Simulation summary

With HSE06 hybrid DFT, we obtain for ScMnPb [Pnma] a computed energy band gap of 0.00 eV.
Calculations on TiCuGaGe [P4/nmm] with r2SCAN meta-GGA yield a principal EFG component V<sub>zz</sub> at the Ti site of -0.18 ×10²¹ V/m², a quadrupole asymmetry parameter for titanium of 0.00, a Ti quadrupolar coupling constant C<sub>Q</sub> (absolute value) of 1.06 MHz, a frequency of the uppermost Ti NQR line of 0.227 MHz, a principal EFG component V<sub>zz</sub> at the Cu site of 0.29 ×10²¹ V/m² and a quadrupole asymmetry parameter for copper of 0.00.
With SevenNet-l3i5+D3(BJ) (machine-learned potential), we obtain for WMo<sub>2</sub>S<sub>5</sub>Te [P3m1] a lowest Γ-point phonon frequency excluding acoustic modes (imaginary reported as negative) of 17.82 cm⁻¹.
Calculations on Zr<sub>2</sub>MoB<sub>6</sub> [P6/mmm] with r2SCAN meta-GGA yield an absorption cross section per unit volume of a small sphere in water from 400 to 700 nm of 17 μm²/μm³ and an absorption cross section per unit volume of a small sphere in water from 700 to 1350 nm of 5.8 μm²/μm³.
With HSE06 hybrid DFT, we obtain for an ultrathin sheet of ordered WSe<sub>0.5</sub>Te<sub>1.5</sub> [Pmc2<sub>1</sub>] (1 ML) a computed energy band gap of 1.60 eV.
With r2SCAN meta-GGA, we obtain for Sc<sub>2</sub>Pt [P-62m] a free-carrier plasma energy without interband screening of 2.38 eV, a minimum unscreened ħω_p over polarizations of 1.76 eV, a lowest bulk plasmon energy of 12.80 eV, a LSPR quality factor −ε′/ε″ (λ = 633 nm) of 0.06, an α<sub>s</sub> (opaque sample) of 52 % and a daylight transmittance of a 10 nm film of 40 %.
Calculations on La10NiSi5 [Fmm2] with r2SCAN meta-GGA yield a nearest-neighbour bond length d(Ni–Si) of 2.41 angstrom, a d<sub>NN</sub>(Si–Si) of 2.47 angstrom, a nearest-neighbour bond length d(La–Ni) of 2.80 angstrom and a nearest-neighbour bond length d(La–Si) of 3.12 angstrom.
Calculations on La<sub>4</sub>RuIn<sub>12</sub> [Im-3m] with r2SCAN meta-GGA yield a mean Bader basin volume V<sub>Bader</sub> of La of 24.1 Å^3, a mean Bader basin volume V<sub>Bader</sub> of Ru of 22.9 Å^3 and a mean Bader basin volume V<sub>Bader</sub> of In of 26.7 Å^3.
Calculations on Ca<sub>2</sub>Pt<sub>3</sub>CuSi<sub>4</sub> [P-4m2] with PBEsol with spin–orbit coupling yield a superconducting transition temperature for μ* = 0.10 of 1.6 K and a superconducting transition temperature for μ* = 0.16 of 0.54 K.
Calculations on Mg<sub>6</sub>Pd<sub>2</sub>In [Immm] with r2SCAN meta-GGA yield a real part of the dielectric function at 633 nm of -21 and an imaginary part of the dielectric function at 633 nm of 15.
With HSE06 hybrid DFT, we obtain for Sr2Zn3(PO4)2(TeO3)2 [P21/c] a computed E<sub>g</sub> (direct) of 5.54 eV, a computed band gap including spin-orbit coupling of 5.34 eV and a computed SOC-corrected minimum direct gap of 5.51 eV.
With PBEsol+DMFT, we obtain for Ca<sub>3</sub>ZnMnO<sub>6</sub> [R-3c] (remark: not the ground state) a maximum dynamically screened moment of a d shell in the paramagnetic state of 2.942 μ_B and a maximum short-time (τ = 0) d-shell moment of 3.145 μ_B.
Calculations on Al<sub>3</sub>ScO<sub>6</sub> [R-3] with MACE-MPA-0 (machine-learned potential) (remark: without LO-TO splitting) yield an ω<sub>max</sub>(Γ) of 771 cm⁻¹.
Calculations on CuVO3 [Im-3] with r2SCAN meta-GGA yield a mean atomic volume of 9.4 Å³/atom.
With MVS, we obtain for ZrMnIr [Imma] a net magnetic moment μ of 0.00 μB/atom.
With r2SCAN shifted to the HSE06 gap, we obtain for LiMg<sub>2</sub>HgF<sub>8</sub> [Cmmm] a refractive index along the a axis at 589 nm of 2.86, a refractive index at 589 nm for light polarized along b of 1.61 and an index of refraction for c-polarized light (589 nm) of 2.48.